First-principles data

the crystalline CuMo–HfO$_{2}$ interface was studied in r²SCAN with HSE06 band edges (remark: a learned potential made the glass; doubtful), where its p-type Schottky barrier equals 4.082 eV.

F$_{12}$Hg$_{3}$K$_{5}$ (P$\bar{6}$2m, no. 189) was studied in r2SCAN, where its density ρ equals 4.83 g/cc.

Within r2SCAN, SrAg2Ge2 (I4/mmm) is found to have a compressive thermal stress along a per unit temperature rise in a fixed cell at 300 K of 3.8 MPa/K, a b-axis thermal pressure coefficient at 300 K of 3.8 MPa/K and a compressive thermal stress along c per unit temperature rise in a fixed cell at 300 K of 3.4 MPa/K.

Within r2SCAN, BC$_{3}$F$_{5}$K (P2$_{1}$/c, no. 14) is found to have an avg. Bader vol. (K) of 20.1 Å³, an avg. Bader vol. (B) of 1.3 Å³, an avg. Bader vol. (C) of 9.3 Å³ and an avg. Bader vol. (F) of 15.0 Å³.

Within r²SCAN with HSE06 band edges, a vacant Te site in double perovskite Ba$_{2}$CaO$_{6}$Te (growth conditions giving the lowest defect formation energy) (remark: further charges may be stable) is found to have a formation energy in the -2 charge state with the Fermi level at the valence band maximum of 11.66 eV, a formation energy in the -3 charge state with the Fermi level at the valence band maximum of 15.05 eV, a formation energy in the -4 charge state with the Fermi level at the valence band maximum of 18.09 eV, a formation energy in the -5 charge state with the Fermi level at the valence band maximum of 21.12 eV and a formation energy in the -6 charge state with the Fermi level at the valence band maximum of 24.88 eV.

a ZrTe$_{2}$ (0001) (P$\bar{3}$m1)/Cs$_{2}$TeCl$_{6}$ (110) (Fm$\bar{3}$m) junction was studied in r²SCAN+rVV10, where its d$_{min}$ (film–substrate) equals 3.45 Å and its interface dipole Δ equals 0.00951 eV.

Cd$_{2}$Pb$_{2}$S$_{3}$Te (R3m, no. 160) was studied in HSE06, where its unit-cell parameter a equals 4.258 Å, its lattice parameter c equals 48.84 Å, its density ρ equals 5.606 g/cc and its average nearest-neighbor distance equals 2.710 Å.

Within r²SCAN+rVV10, the (0 1 1) surface plane of Ca$_{2}$P$_{2}$Se$_{6}$ (P2$_{1}$/c, no. 14) (remark: about 0.4 eV more on a face of like energy) is found to have a surface electron affinity (semilocal DFT) of 3.16 eV and a surface IE (semilocal DFT) of 5.72 eV.

Within r²SCAN+rVV10, CsScP2Se3S4 (C2) is found to have an electron density-of-states effective mass of 0.88 m0, a N$_{c}$ at 300 K of 2.1e+19 per cm³, a splitting between the lowest and second-lowest conduction bands of 0.52 eV, an effective mass of holes of 1.9 m0, a density-of-states mass m$_{d}$* for holes of 3.1 m0 and an effective density of states in the valence band at 300 K of 1.4e+20 per cm³.

Hf$_{2}$Ni$_{2}$Sn (P4$_{2}$/mnm, no. 136) was studied in r2SCAN, where its ε$_{2}$ at 0.5 eV excluding the intraband (Drude) term equals 43, its ε$_{2}$ at 0.75 eV excluding the intraband (Drude) term equals 46, its ε$_{2}$ at 1 eV excluding the intraband (Drude) term equals 47, its ε$_{2}$ at 1.25 eV excluding the intraband (Drude) term equals 34, its ε$_{2}$ at 1.5 eV excluding the intraband (Drude) term equals 30 and its ε$_{2}$ at 2 eV excluding the intraband (Drude) term equals 26.

BrF$_{4}$Ge$_{2}$ (C2, no. 5) was studied in r²SCAN+rVV10, where its minimum Ge–F interatomic distance equals 1.77 Å and its minimum Ge–Br interatomic distance equals 2.51 Å.

Within HSE06, a Zr atom occupying an In lattice site paired with a Sn atom occupying an In lattice site in c-In$_{2}$O$_{3}$ is found to have a pairing energy for Sn$_{In}^{+}$ + Zr$_{In}^{+}$ → (Sn$_{In}$-Zr$_{In}$)$^{2+}$ (positive means attraction) of -0.32 eV.

The (0 0 1) surface plane of orthorhombic Ba$_{2}$Cu$_{3}$O$_{7}$Tm (terminated by Cu over 2 O) was studied in r2SCAN, where its workfunction equals 5.62 eV.

Within HSE06, Bi2SeCl2 (C2/m) is found to have a calculated lowest direct bandgap of 1.26 eV, a calculated electronic band gap E$_{g}$ with SOC included of 0.05 eV and a calculated direct band gap with SOC of 0.21 eV.

C11H16O2 (P21) was studied in r²SCAN+SOC, where its r2SCAN gap with SOC equals 4.55 eV.

Within HSE06, a slab cut parallel to the (110) plane of KNa$_{2}$P (around 8 Å in thickness, indices relative to the ordered structure's axes, outermost Na exchanged for Ag) is found to have a workfunction of 3.29 eV.